Calculated properties

Ra3Nb2S7 (radium niobium sulfide) [I4/mmm] by r2SCAN+rVV10 -> mean Bader charge (Ra) 1.54 e, mean Bader charge (Nb) 1.90 e, mean Bader charge (S) -1.21 e
ordered CdTe0.25Se0.75 [R3m], indium atom occupying a cadmium lattice site, Wyckoff 3a (0, 0, 0), at the chemical potential limit that most favors the defect by r2SCAN+rVV10 with HSE06 band edges -> formation energy with Fermi level in mid gap -0.31 eV
AgSnF6 (silver tin fluoride) [P-1] by r2SCAN meta-GGA -> field gradient Vzz (Ag) -24.7 ×10²¹ V/m², field gradient's asymmetry (Ag) 0.02, field gradient Vzz (Sn) -11.1 ×10²¹ V/m², field gradient's asymmetry (Sn) 0.09
vacancy-ordered double perovskite rubidium hexaiodoplatinate by r2SCAN+rVV10 -> nearest neighbours (Pt–I) 2.69 Å, nearest neighbours (Rb–I) 3.95 Å
CrVMoO7 (chromium vanadium molybdenum oxide) [P-1] by r2SCAN+U -> lowest optical vibration at Γ 63 cm⁻¹
Ag-Cu-In compound AgCuIn2 [P-6m2], at the lattice parameters of PdCuIn2 by BEEF-vdW -> density of states within about 0.2 eV of the Fermi level 0.336 states/eV per atom, mean Fermi velocity 10.06 10⁵ m/s
C12H16O2 [P2_1/c] by r2SCAN+rVV10 -> volume 7.7 Å³ per atom
Fm-3m NbN(100) on F-43m CdSe(100) by r2SCAN+rVV10 (remark: this method failed a lab check: work of separation) -> work of separation 0.90 J/m²
La-Co-Sn-Bi compound La4CoSnBi [Cmcm] by r2SCAN meta-GGA -> magnetic moment 0.00 μB per atom
Cu5Ag [P4/mmm] by r2SCAN meta-GGA -> bulk modulus 149 GPa
Ga0.39Sn0.36Zn0.25O1.555 glass by r2SCAN meta-GGA (remark: a learned potential made the glass) -> static dielectric constant 13.348
Cu2HgSiTeS3 [Cm] by r2SCAN meta-GGA -> rms displacement at 298 K (S, a) 0.099 Å, rms displacement at 298 K (S, c) 0.100 Å
CuZnSe2 (copper zinc selenide) [Pmn2_1] by HSE06 hybrid DFT -> calculated band gap 0.00 eV
Zr-Pt-Al compound ZrPt3Al2 [P6_3/mmc] by r2SCAN meta-GGA -> unscreened plasma energy of free electrons 4.12 eV, least unscreened plasma energy over polarisations 3.45 eV, lowest plasmon 17.18 eV, sunlight absorbed by an opaque piece 49 %, daylight through a 10 nm film 34 %, width of hyperbolic range 0.00 eV
BiInGa2S6 [C2/c], at 300 K by r2SCAN meta-GGA -> lattice thermal conductivity 1.2 W/(m K), isotopically pure lattice thermal conductivity 1.2 W/(m K), lattice thermal conductivity in 100 nm grains 0.82 W/(m K), lattice thermal diffusivity 0.71 mm²/s, isochoric heat capacity 1.63 MJ/(m³ K), heat capacity weighted anharmonic linewidth percent of frequency 7.1
Ti2MnRh2CuAl2 [P-4m2] by r2SCAN meta-GGA -> elastic constant (C11) 337 GPa, elastic constant (C12) 107 GPa, elastic constant (C13) 139 GPa, elastic constant (C33) 291 GPa, elastic constant (C44) 115 GPa, elastic constant (C66) 88.9 GPa
Zr2GaSeS3 [C2/m] by PET-OMat-S (machine-learned potential) -> shear modulus (Hill average) 20.37 GPa, Young's modulus (Hill average) 51.04 GPa, highest zone-centre vibration of the computed cell 318.6 cm⁻¹, energy of mixing from Zr2GaSe4 and Zr2GaS4 in the P2/m structure 2.446 meV/atom, Poisson's ratio (Hill average) 0.253, longitudinal speed of sound in a polycrystal 3.869 km/s
tetragonal zircon BiVO4 [I41/amd] by r2SCANh -> calculated least direct gap 3.60 eV
TiSn2O6 [P42/mnm], at 300 K by r2SCAN meta-GGA -> lattice thermal conductivity within one 100 nm grain (a) 10 W/(m K), lattice thermal conductivity within one 100 nm grain (b) 10 W/(m K), lattice thermal conductivity within one 100 nm grain (c) 11 W/(m K)
Ir-Ni-Cu-Al compound IrNiCuAl, film with its surfaces parallel to the (110) planes, roughly 8 Å in thickness, outermost Al sites occupied by Pt by HSE06 hybrid DFT -> density of states within about 0.2 eV of the Fermi level 0.521 states/eV per atom
tin(IV) pyrophosphate (SnP2O7) [P2_1/c], 300 K by r2SCAN meta-GGA -> lattice thermal conductivity (a) 2.5 W/(m K), lattice thermal conductivity (b) 2.6 W/(m K), lattice thermal conductivity (c) 2.3 W/(m K)
KBa3CdAsS3 [R3m], (11-20) surface plane by r2SCAN meta-GGA -> surface energy 0.60 J/m²
Dy2Se3 [Pnma] by r2SCAN meta-GGA (remark: 4f levels left out) -> energy above hull 25 meV/atom, density 7.65 g/cm³
Sr-Pt-Zn-Sn compound Sr2PtZn3Sn4 [P-4m2] by r2SCAN meta-GGA -> electrons per atom (filled shells, Pt 5d) 9.2, band centre from the Fermi level (filled shells, Pt 5d) -3.14 eV, electrons per atom (filled shells, Zn 3d) 10, band centre from the Fermi level (filled shells, Zn 3d) -7.75 eV, electrons per atom (filled shells, Sn 5s) 1.7, band centre from the Fermi level (filled shells, Sn 5s) -7.51 eV